| Formula | Space group | Theory | Result | measured |
|---|---|---|---|---|
| indium chromium oxide (In3CrO6) | R3 | r²SCAN+U | minimum energy spacing between the highest and second-highest valence bands near the band edge 0.07 eV; m_h* along the lightest direction 3.99 m0; effective hole mass m_h* along the direction of largest mass 24.73 m0; separation ΔE between the top valence band and the next lower band at the hole band edge 0.27 eV; magnitude of the exchange splitting of the conduction band edge 0.07 eV; magnitude of the exchange splitting of the valence band edge 0.98 eV | - |
| In3Cr5O12 | I213 | r²SCAN+U | minimum energy spacing between the highest and second-highest valence bands near the band edge 0.00 eV; m_h* along the lightest direction 24.35 m0; effective hole mass m_h* along the direction of largest mass 24.35 m0; separation ΔE between the top valence band and the next lower band at the hole band edge 0.04 eV; magnitude of the exchange splitting of the conduction band edge 0.16 eV; magnitude of the exchange splitting of the valence band edge 1.16 eV | - |
| potassium manganese chloride (KMnCl3) | Pm-3m | r²SCAN+U+rVV10 | minimum energy spacing between the highest and second-highest valence bands near the band edge 0.00 eV; m_h* along the lightest direction 2.50 m0; effective hole mass m_h* along the direction of largest mass 2.50 m0; separation ΔE between the top valence band and the next lower band at the hole band edge 0.00 eV | - |
| SbCl3 | P6_3/mmc | r²SCAN+D4 | minimum energy spacing between the highest and second-highest valence bands near the band edge 0.08 eV; m_h* along the lightest direction 0.48 m0; effective hole mass m_h* along the direction of largest mass 5.83 m0; separation ΔE between the top valence band and the next lower band at the hole band edge 0.33 eV; limited electron density-of-states effective mass 2.01 m0 | - |
| lutetium silver copper selenide (Lu2AgCuSe4) | Pmn2_1 | r²SCAN+D4 | minimum energy spacing between the highest and second-highest valence bands near the band edge 0.00 eV; m_h* along the lightest direction 0.47 m0; effective hole mass m_h* along the direction of largest mass 1.72 m0; separation ΔE between the top valence band and the next lower band at the hole band edge 0.07 eV; limited electron density-of-states effective mass 1.52 m0 | - |
| chalcopyrite CdGeAs2 | I-42d | r²SCAN+D4 | minimum energy spacing between the highest and second-highest valence bands near the band edge 0.14 eV; m_h* along the lightest direction 0.09 m0; effective hole mass m_h* along the direction of largest mass 0.35 m0; separation ΔE between the top valence band and the next lower band at the hole band edge 0.24 eV; mean effective mass m* of the heavier charge carrier 0.18 m0; contrast between the preferred directions of electrons and holes 2.2 | hole mass = 0.3 m_e (chalcopyrite, 300 K) |
| AlGeTe3 | P-31m | r²SCAN+D4 | minimum energy spacing between the highest and second-highest valence bands near the band edge 0.00 eV; m_h* along the lightest direction 0.40 m0; effective hole mass m_h* along the direction of largest mass 1.80 m0; separation ΔE between the top valence band and the next lower band at the hole band edge 0.34 eV; mean valence-band hole mass parallel to the layers 0.40 m0 | - |
| bismuth nickel manganese oxide (Bi2NiMnO6) | R3 | r²SCAN+U | minimum energy spacing between the highest and second-highest valence bands near the band edge 0.15 eV; m_h* along the lightest direction 2.27 m0; effective hole mass m_h* along the direction of largest mass 3.41 m0; separation ΔE between the top valence band and the next lower band at the hole band edge 0.28 eV | - |
| 1T-ZrS2 | P-3m1 | r²SCAN+D4 | minimum energy spacing between the highest and second-highest valence bands near the band edge 0.07 eV; m_h* along the lightest direction 0.38 m0; effective hole mass m_h* along the direction of largest mass 2.47 m0; separation ΔE between the top valence band and the next lower band at the hole band edge 0.46 eV; mean valence-band hole mass parallel to the layers 2.47 m0 | - |
| Li2BiSeBr3 | R3m | r²SCAN+D4 | minimum energy spacing between the highest and second-highest valence bands near the band edge 0.78 eV; m_h* along the lightest direction 1.64 m0; effective hole mass m_h* along the direction of largest mass 10 m0; separation ΔE between the top valence band and the next lower band at the hole band edge 0.94 eV; mean valence-band hole mass parallel to the layers 1.64 m0 | - |